PET-OMat-S (machine-learned potential) gives TaRh2Ga (P4/mmm) (remark: without LO-TO splitting) a highest zone-center phonon frequency of 212 cm⁻¹.